Computed values

When PuY₃Tl₄Te₈ (R3̄m) is calculated with r2SCAN+rVV10, the unit cell volume (hexagonal axes) is 1653 Å³ and the number of formula units Z is 3.

We ran r2SCAN+U on NiMoO₉P₂ (Pnma) and found that its unit cell volume (Z = 4) is 677.6 Å³ and its volume per atom is 13.03 Å³.

When AuCu₂ (Immm) is calculated with EAM (force field), the unit cell volume (Z = 2) is 82.11 Å³.

We ran DFT-r2SCAN on Al₉Os₃Th₂ (Cmcm) and found that its unit cell volume is 969.9 Å³ and its number of atoms in the cell is 56.

We ran DFT-r2SCAN on Sc₅CO₄ (I4/m) and found that its unit cell volume (Z = 2) is 226.6 Å³ and its volume per atom is 11.33 Å³.

We ran r2SCAN+rVV10 on La₂Te (I4/mmm) and found that its unit cell volume is 381.1 Å³ and its number of formula units Z is 4.

When NiMnGe (P6₃/mmc) is calculated with MACE-MPA-0 (machine-learned potential), the unit cell volume (Z = 2) is 77.94 Å³ and the volume per atom is 12.99 Å³.

When CuAg₉ (P4/m) is calculated with GFN1-xTB (tight binding), the unit cell volume (Z = 1) is 184.5 Å³ and the volume per atom is 18.45 Å³.

We ran MACE-MPA-0 (machine-learned potential) on Al₃AuIn₃Ge₂ (P6̄2m) and found that its unit cell volume (9 atoms) is 188.4 Å³.

We ran PET-MAD-S 1.6 (machine-learned potential) on AlAgS₂ (P3m1) and found that its unit cell volume (Z = 1) is 73.57 Å³.

When GaNa₄Cl₅ (C2/m) is calculated with PET-MAD-S 1.6 (machine-learned potential), the unit cell volume (20 atoms) is 463.9 Å³ and the volume per atom is 23.20 Å³.

We ran DFT-r2SCAN on SrGe₂F₆ (C2/c) and found that its unit cell volume (Z = 4) is 678.2 Å³.

When Y4SeS3 (Cmmm) is calculated with DFT-PBEsol, the unit cell volume is 336.8 Å³ and the number of formula units Z is 2.

When LiTh₂P₃O₁₂ (Cc) is calculated with DFT-r2SCAN, the unit cell volume is 949.7 Å³ and the number of atoms in the cell is 72.

When Ga₂InBN₄ (R3m) is calculated with SevenNet-l3i5 (machine-learned potential), the unit cell volume (hexagonal axes, 24 atoms) is 272.0 Å³.

When La₃Si₂N₃O₄ (Immm) is calculated with DFT-PBE, the unit cell volume is 290.1 Å³, the number of atoms in the cell is 24 and the volume per atom is 12.09 Å³.

We ran DFT-r2SCAN on Zn₃BeSr₂P₄ (P3̄m1) and found that its unit cell volume is 394.8 Å³ and its number of formula units Z is 2.

When Au2GaBi (C2/m) is calculated with DFT-r2SCAN, the unit cell volume (8 atoms) is 173.6 Å³.

When ZrV4W (F-43m) is calculated with optB88-vdW, the unit cell volume is 365.1 Å³ and the number of formula units Z is 4.

When CoTh₂C₂ (I4/mmm) is calculated with DFT-r2SCAN, the unit cell volume is 176.1 Å³ and the number of formula units Z is 2.

When In₃CuPt₂La₃ (P6̄2m) is calculated with DFT-PBEsol, the unit cell volume is 206.6 Å³, the number of formula units Z is 1 and the volume per atom is 22.95 Å³.

When SnVTa₂Se₈ (P3m1) is calculated with rev-vdW-DF2, the unit cell volume is 273.9 Å³ and the number of formula units Z is 1.

We ran HSE06+D3 on Al₂InSe₃ (C2/m) and found that its unit cell volume (24 atoms) is 651.2 Å³ and its volume per atom is 27.14 Å³.

When SnInZr₄N₂ (P6̄m2) is calculated with DFT-HSE06, the unit cell volume is 137.5 Å³, the number of atoms in the cell is 8 and the volume per atom is 17.18 Å³.